{"compound": "orthorhombic Zr12O11", "space_group": "#25", "system": "treated as non-magnetic", "method": "DFT (r2SCAN)", "formation energy [eV per atom]": -2.78}
{"compound": "trigonal VSn2Se6", "space_group": "#162", "method": "BEEF-vdW", "remark": "not the ground state; doubtful", "formation energy [eV per atom]": -0.38}
{"compound": "Cd2HgSeTe2", "space_group": "Cm", "method": "DFT (r2SCAN)", "formation energy [eV per atom]": -0.49}
{"compound": "trigonal Zr3S4Te2", "space_group": "#156", "method": "rev-vdW-DF2", "formation energy [eV per atom]": -1.43}
{"compound": "LaRh5SbP2", "space_group": "P4/mmm", "method": "DFT (r2SCAN)", "formation energy [eV per atom]": -0.87}
{"compound": "orthorhombic CuAlTe2", "space_group": "#31", "method": "SG4", "formation energy [eV per atom]": -0.18}
{"compound": "cubic CrMnRuSn", "space_group": "#216", "method": "DFT (r2SCAN)", "formation energy [eV per atom]": -0.15}
{"compound": "tetragonal Ir5In2Sn5", "space_group": "#107", "method": "DFT (r2SCAN)", "formation energy [eV per atom]": -0.26}
{"compound": "Sr2MgPd2", "space_group": "Fdd2", "method": "DFT (r2SCAN)", "formation energy [eV per atom]": -0.56}
{"compound": "triclinic HZn2PS5", "space_group": "#2", "method": "PBEsol+D3", "remark": "doubtful: it includes the strain energy of another functional's geometry", "formation energy [eV per atom]": -0.46}
{"compound": "Ru4IrRh3Co6", "space_group": "Pm", "method": "SevenNet-l3i5 (machine-learned potential)", "formation energy [eV per atom]": 0.11}
{"compound": "rhombohedral Al4NAs2Sb", "space_group": "#160", "method": "MACE-MPA-0 (machine-learned potential)", "formation energy [eV per atom]": -0.31}
{"compound": "tetragonal ordered Mg0.125Zn0.875S", "space_group": "#121", "method": "DFT (r2SCAN)", "formation energy [eV per atom]": -1.06}
{"compound": "CaPu4O12", "space_group": "C2/m", "method": "DFT (r2SCAN)", "formation energy [eV per atom]": -2.85}
{"compound": "trigonal KTlUI6", "space_group": "#163", "method": "r2SCAN+U", "formation energy [eV per atom]": -1.16}
{"compound": "rhombohedral TeS2", "space_group": "#166", "method": "hybrid DFT (HSE06)", "formation energy [eV per atom]": 0.19}
{"compound": "tetragonal CdP2", "space_group": "#98", "method": "r2SCAN+rVV10", "formation energy [eV per atom]": -0.17}
{"compound": "monoclinic Ta2W2Cu", "space_group": "#12", "method": "r2SCAN+SOC", "formation energy [eV per atom]": 0.20}
{"compound": "SrCa3Ag", "space_group": "P21/m", "method": "DFT (r2SCAN)", "formation energy [eV per atom]": -0.09}
{"compound": "monoclinic Cs3HoEr2S6", "space_group": "#12", "method": "r2SCAN+rVV10", "formation energy [eV per atom]": -2.18}
{"compound": "monoclinic Ba2LaTaO6", "space_group": "#12", "method": "WC", "formation energy [eV per atom]": -3.31}
{"compound": "monoclinic PoS2", "space_group": "#12", "method": "r2SCAN+rVV10", "formation energy [eV per atom]": 0.00}
{"compound": "InGa3Al2N6", "space_group": "C2", "method": "hybrid DFT (HSE06)", "formation energy [eV per atom]": -0.73}
{"compound": "monoclinic Zr5S8", "space_group": "#12", "method": "DFT (r2SCAN)", "formation energy [eV per atom]": -1.82}
{"compound": "Fe2CoNi", "space_group": "I4/mmm", "method": "WC", "remark": "doubtful: it includes the strain energy of another functional's geometry", "formation energy [eV per atom]": 0.01}
{"compound": "Ru3Al2Sn", "space_group": "P4/mmm", "method": "DFT (r2SCAN)", "formation energy [eV per atom]": -0.49}
{"compound": "tetragonal ordered InP0.8Sb0.2", "space_group": "#82", "method": "PET-MAD-S 1.6 (machine-learned potential)", "formation energy [eV per atom]": -0.32}
{"compound": "monoclinic Li2OsO5", "space_group": "#9", "method": "DFT (r2SCAN)", "formation energy [eV per atom]": -1.47}
{"compound": "tetragonal Ba3Br2F4", "space_group": "#139", "method": "DFT (r2SCAN)", "formation energy [eV per atom]": -3.68}
{"compound": "monoclinic ordered MgPbP1.5As0.5", "space_group": "#5", "method": "PET-MAD-S 1.6 (machine-learned potential)", "formation energy [eV per atom]": -0.22}
{"compound": "rhombohedral NbV2S6", "space_group": "#148", "method": "DFT (LDA)", "remark": "doubtful: it includes the strain energy of another functional's geometry", "formation energy [eV per atom]": -1.05}
{"compound": "hexagonal CrMnPt6", "space_group": "#187", "method": "DFT (r2SCAN)", "formation energy [eV per atom]": -0.35}